tetragonal BaZnF4 (barium zinc fluoride) [I41/a, No. 88] was studied in r²SCAN+rVV10, where its conventional cell volume (Z = 4) equals 391.9 Å³.